DFT results

Q: What does r²SCAN+rVV10 give for CaSb2F12 (C2)?
A: The 5s-projected electron count per Sb site in the occupied bands is 0.6, the VBM-referenced center of mass of the occupied Sb 5s partial DOS is -6.78 eV, the 5p-projected electron count per Sb site in the occupied bands is 0.8, the VBM-referenced center of mass of the occupied Sb 5p partial DOS is -3.56 eV, the 2p-projected electron count per F site in the occupied bands is 5.6 and the VBM-referenced center of mass of the occupied F 2p partial DOS is -1.55 eV.

Q: What does r²SCAN give for orthorhombic Th2Se3 (Pnma) (remark: the magnetic order is undecided)?
A: The maximum local magnetic moment is 0.05 μ_B, the saturation magnetisation μ_0M_s is 0.02 T and the absolute value of the spin polarization at E_F is 28 %.

Task: estimate the Boltzmann equation in PET-OMat, on a structure that the potential relaxed and DFT didn't result for langasite Ba3Fe3TaSi2O14 (temperature: 300) (remark: without scattering by spins).
Answer: lattice thermal conductivity along the b axis at 300 K from the Boltzmann transport equation with a machine-learning potential 1.32 W m-1 K-1 and c-axis phonon thermal conductivity κ_ph at T = 300 K (Boltzmann transport equation, MLFF) 2.23 W m-1 K-1

Task: estimate the r²SCAN result for orthorhombic LaAuOS (Cmme).
Answer: mean force-constant self-term for La 166 N/m, mean force-constant self-term for Au 118 N/m, mean force-constant self-term for O 129 N/m and mean force-constant self-term for S 116 N/m

Task: estimate the r²SCAN result for cubic Mg4P6N12Se(110) surface (I-43m) (a half-occupied layer of P termination above 2 N, from the bulk band edges).
Answer: valence band maximum below the vacuum level 7.07 eV

Q: What does r²SCAN give for orthorhombic Pd8CuTe2 (Immm)?
A: The DOS at E_F with SOC is 0.38 per eV per atom.

Task: estimate the r²SCAN+rVV10 result for monoclinic K2GeTe4 (P21/c).
Answer: Bader partial charge averaged over K sites 0.81 e, Bader partial charge averaged over Ge sites 0.42 e and Bader partial charge averaged over Te sites -0.51 e

Task: estimate the HSE06 result for the tantalum self-interstitial (Ta_i) in orthorhombic NaTa3O8 (Ibam).
Answer: transition level (+1/+4) above E_v 3.52 eV and transition level (+1/+4) below E_c 0.71 eV

Task: estimate the SOGGA11 result for tetragonal Rh2Ni4In2BC (I4/mmm).
Answer: mean atomic volume 13.1 A^3/atom

Task: estimate the r²SCAN+rVV10 result for orthorhombic SrYAuTe2Se (Cmcm).
Answer: calculated E_g (direct) 1.06 eV and calculated fundamental gap including spin–orbit effects 0.92 eV

Q: What does r²SCAN give for rhombohedral Co2In2Si3 (R-3m)?
A: The ρ_calc is 6.32 g/cm³, the cohesive energy (E_coh) is 4.30 eV atom⁻¹ and the DOS at the Fermi level is 0.31 per eV per atom.

Task: estimate the r²SCAN result for monoclinic Fe5Ge2 (C2/m).
Answer: shear modulus 55.4 GPa, elastic modulus 147 GPa, negative ratio of transverse to axial strain 0.33, ρ_calc 8.06 g/cm³, bulk modulus under hydrostatic loading 142 GPa and universal elastic anisotropy index 3.3

Q: What does r²SCAN give for monoclinic Mg2PtSn2 (C2/m)?
A: The imaginary dielectric function ε_2 (interband only) at 3 eV is 16 and the imaginary dielectric function ε_2 (interband only) at 5 eV is 6.1.

Task: estimate the r²SCAN+rVV10 result for Si29.1Li4.3B2.5O64.1 glass (remark: a learned potential made the glass).
Answer: specific heat capacity in the harmonic approximation at 100 K 0.280 J/g·K, specific heat capacity in the harmonic approximation at 150 K 0.438 J/g·K, specific heat capacity in the harmonic approximation at 200 K 0.572 J/g·K, specific heat capacity in the harmonic approximation at 250 K 0.684 J/g·K, specific heat capacity in the harmonic approximation at 300 K 0.779 J/g·K and specific heat capacity in the harmonic approximation at 400 K 0.924 J/g·K

Q: What does r²SCAN give for M-type GdTaO4 (remark: without LO-TO splitting)?
A: The highest phonon wavenumber at q = 0 (without LO–TO splitting) is 815 cm-1.

Task: estimate the r²SCAN+rVV10 result for the CuAlTe2(103) (I-42d)/CaSnF6(01-12) (R-3) interface.
Answer: interfacial work of separation 0.645 J/m^2, closest atomic contact across the interface 1.75 Å and interface dipole (ID) 1.15 eV

Task: estimate the r²SCAN result for cubic CaLaPd4 (F-43m).
Answer: ε_1 at 633 nm -8.7 and imaginary part of the dielectric function at 633 nm 18

Task: estimate the r²SCAN result for tetragonal NbPt12Zn3 (P4/mmm) (remark: metallic, and in good metals electrons carry most of the heat).
Answer: Pugh's ratio B/G 2.78, compressional wave velocity 4.44 km/s, transverse speed of sound 2.19 km/s, average sound velocity 2.46 km/s, Debye temperature T_D 297 K and minimum lattice thermal conductivity κ_min 0.81 W m-1 K-1

Q: What does HSE06 give for monoclinic Lu6Y4Te15 (C2/m)?
A: The calculated E_g (direct) is 1.79 eV and the calculated fundamental gap including spin–orbit effects is 0.90 eV.

Task: estimate the r²SCAN+rVV10 result for monoclinic Bi4Sb3Te (Pm).
Answer: elastic constant C11 54.4 GPa, elastic constant C12 22.3 GPa, elastic constant C13 31.2 GPa, elastic constant C22 73.3 GPa, elastic constant C23 40.3 GPa and elastic constant C33 56.5 GPa

Task: estimate the r²SCAN result for Ca2RuSbO6 (P21/c).
Answer: elastic constant C44 85.3 GPa, elastic constant C55 63.3 GPa, elastic constant C66 81.6 GPa, elastic constant C15 3.2 GPa, elastic constant C25 -5.4 GPa and elastic constant C35 19.9 GPa

Task: estimate the r²SCAN result for triclinic Sr8Ga16S31 (P1).
Answer: nearest-neighbour Ga–S distance 2.24 Å and nearest-neighbour Sr–S distance 3.03 Å

Q: What does r²SCAN+rVV10 give for In18.2Ge10.9Si7.3O63.6 glass (remark: a learned potential made the glass)?
A: The density d is 5.23 g/cm³.

Q: What does r²SCAN give for orthorhombic Ho3Pt (Pnma)?
A: The nearest-neighbour Ho–Pt distance is 2.77 Å.